DFT results

We ran HSE06 hybrid DFT on Cu$_2$ZnSiSe$_2$Te$_2$ (Fmm2, no. 42) (-2% [001] uniaxial strain) and found that its computed smallest direct gap is 1.096 eV, its energy relative to the unstrained cell is 1.290 meV/atom and its uniaxial stress, positive in tension is -0.942 GPa.
We ran DFT (PBEsol) on In$_2$AlGaSe$_6$ (P1, no. 1) and found that its hole mass (harmonic mean over directions) is 0.299 m_e, its shear modulus (Hill average) is 16.12 GPa, its Young's modulus (Hill average) is 40.75 GPa, its highest zone-centre vibration of the computed cell is 382.2 cm⁻¹, its energy of mixing from InGaSe3 and InAlSe3 in the Cc structure is 0.394 meV/atom and its Poisson's ratio (Hill average) is 0.264.
We ran r2SCAN meta-GGA on CrVZrN$_3$ (P3m1, no. 156) (-0.75% (0001) biaxial strain) and found that its net magnetic moment is 0.7 μB per atom.
We ran r2SCAN+rVV10 on tetragonal BaTe$_2$(100) on a stannite Cu$_2$CdSnTe$_4$(101) substrate and found that its work of separation is 0.71 J/m², its shortest distance across is 2.84 Å and its interface dipole is -0.75 eV.
When Ca8Bi5I (I-4) is calculated with r2SCAN+rVV10, the field gradient Vzz (I) is -0.053 ×10²¹ V/m², the field gradient's asymmetry (I) is 0.00, the quadrupole coupling size (I) is 0.887 MHz and the highest NQR line (I) is 0.266 MHz.
We ran DFT (PBEsol) on C49 HfSi2 (Cmcm) (+1.5% biaxial strain in the (010) plane, other dimensions held) and found that its lowest optical phonon at the zone centre (negative if imaginary) is 105.9 cm⁻¹.
When Y2RuAg2 (I4/mmm) is calculated with r2SCAN meta-GGA, the reflectance (450 nm) is 42 %, the reflectance (550 nm) is 48 %, the reflectance (633 nm) is 57 % and the reflectance (650 nm) is 56 %.
When AgCrZrS$_4$ (P2/m, no. 10) is calculated with r2SCAN meta-GGA, the largest spin moment within a sphere is 2.78 μB.
We ran r2SCAN+rVV10 on P63/mmc PtSb(10-10) on Pnma SrSnO3(001) and found that its shortest distance across is 1.95 Å and its interface dipole is 0.13 eV.
When MgTi$_2$O$_5$ (C2/c, no. 15) is calculated with r2SCAN meta-GGA, the hole mass (at 6° from the normal to the ab plane) is 1.4 m_e, the hole mass (at 6° from a) is 4.4 m_e and the hole mass (along b) is 5.7 m_e.
We ran r2SCAN meta-GGA on La$_3$Cu$_2$Zn$_2$Si$_4$ (Immm, no. 71) and found that its electrons per atom (filled shells, La 5d) is 2.3, its band centre from the Fermi level (filled shells, La 5d) is -2.54 eV, its electrons per atom (filled shells, La 4f) is 0.2, its band centre from the Fermi level (filled shells, La 4f) is -1.92 eV, its electrons per atom (filled shells, Cu 3d) is 9.7 and its band centre from the Fermi level (filled shells, Cu 3d) is -3.53 eV.
When NaFe$_2$Sb$_2$ (I4/mmm, no. 139) (+1.6% [100] uniaxial strain) is calculated with AM05, the density of states within about 0.2 eV of the Fermi level is 0.492 states/eV per atom, the spin polarisation near the Fermi level is 7.84 % and the largest spin moment on one atom is 2.097 μB.
We ran r2SCAN meta-GGA on MgPd5Si2 (Immm) and found that its volume is 16 Å³ per atom.
We ran HSE06 hybrid DFT on TlCdCrF$_6$ (Imma, no. 74) and found that its sizes of the largest moments within atomic spheres (Cr) is 2.41 μB.
When Cs$_2$LiMnCl$_6$ (C2/m, no. 12) is calculated with r2SCAN+U+rVV10, the nearest neighbours (Mn–Cl) is 2.33 Å, the nearest neighbours (Li–Cl) is 2.51 Å and the nearest neighbours (Cs–Cl) is 3.51 Å.
We ran r2SCAN+U on CsK$_2$Fe$_3$(P$_2$O$_7$)$_2$Cl (P$\bar{1}$, no. 2) and found that its gap slope with pressure is -42.7 meV/GPa, its computed gap slope with log volume is 1.93 eV, its computed least direct gap slope with log volume is 1.94 eV, its log moment slope with log volume is 0.01 and its hydrostatic bulk modulus is 45.1 GPa.
We ran HSE06 hybrid DFT on AsF$_5$ (I4/m, no. 87) and found that its computed band gap is 6.7 eV.
We ran r2SCAN meta-GGA on Na$_3$Cd$_2$PdO$_6$ (C2/m, no. 12) and found that its states at the Fermi level per eV per atom of its element (Cd 4d) is 0.21, its states at the Fermi level per eV per atom of its element (Pd 4d) is 0.81 and its states at the Fermi level per eV per atom of its element (O 2p) is 0.87.
When Sc$_3$Mg$_2$ (P4/mmm, no. 123) is calculated with r2SCAN meta-GGA (remark: metallic, and in good metals electrons carry most of the heat), the bulk over shear modulus is 1.92, the longitudinal sound speed is 5.90 km/s, the transverse sound speed is 3.27 km/s, the mean sound speed is 3.65 km/s, the Debye temperature is 378 K and the minimum lattice thermal conductivity is 0.84 W/(m K).
When Ca3Mg2In3 (Immm) is calculated with r2SCAN meta-GGA, the elastic constant (C44) is 36.0 GPa, the elastic constant (C55) is 36.7 GPa and the elastic constant (C66) is 25.9 GPa.
When S vacancy in Cu2ZnIn2S5 (Cm) (site 2a at 0.5 0 0.77, in the growth that favours it most) is calculated with r2SCAN with HSE06 band edges (remark: further charges may be stable), the formation energy with Fermi level in mid gap is 1.35 eV.
We ran r2SCAN+U on Zn$_2$CoTeO$_6$ (C2/c, no. 15) and found that its bulk modulus is 154 GPa.
When KNaPbF$_6$ (P$\bar{3}$1c, no. 163) is calculated with r2SCAN meta-GGA, the hole mass (along c) is 32 m_e.
We ran PET-OMAD-S (machine-learned potential) on Na$_2$Mg$_2$Si$_2$O$_7$ (P$\bar{3}$1m, no. 162) and found that its elastic constant C44 is 43.49 GPa, its Poisson's ratio (Hill average) is 0.270, its longitudinal speed of sound in a polycrystal is 7.946 km/s, its transverse speed of sound in a polycrystal is 4.463 km/s and its elastic Debye temperature is 669.8 K.
We ran TM on a Co atom occupying a Zn lattice site in Ba$_2$ZnO$_3$ (C2/c, no. 15) (1 out of 4) and found that its net spin moment of the cell is 3 μB and its largest spin moment on one atom is 2.437 μB.
When Cu3Au2Al2 (C2/m) is calculated with r2SCAN meta-GGA, the resistivity times mean free path along worst axis is 13.0 ×10⁻¹⁶ Ω m².
We ran r2SCAN meta-GGA on Cd$_2$P$_3$Cl (C2/c, no. 15) and found that its rms displacement at 298 K (Cl, a) is 0.136 Å, its rms displacement at 298 K (Cl, b) is 0.121 Å and its rms displacement at 298 K (Cl, c) is 0.200 Å.
We ran r2SCAN+U on Li$_3$MnAl$_2$NbO$_7$ (R3m, no. 160) and found that its largest atomic moment is 3.73 μB, its magnetisation is 0.00 T and its lead of parallel spins over the best other order is -385 meV per magnetic atom.
We ran r2SCAN meta-GGA on Ti$_4$AuGeN$_2$ (P$\bar{6}$m2, no. 187) and found that its interband ε2 (3 eV) is 12 and its interband ε2 (5 eV) is 9.1.
When TlBiTe (Pnma) is calculated with vdW-DF-cx (remark: doubtful: it includes the strain energy of another functional's geometry), the formation energy is -0.1 eV per atom.
We ran r2SCAN+rVV10 on 1T-PtS2 (P-3m1) and found that its lattice constant a is 3.548 Å and its lattice constant c is 5.210 Å. Experiment gives it a = 3.537 Å (CdI2 type).
We ran r2SCAN+D3(BJ) on Te$_2$Se (R3m, no. 160) (remark: without LO-TO splitting) and found that its highest zone-center phonon frequency is 204 cm⁻¹.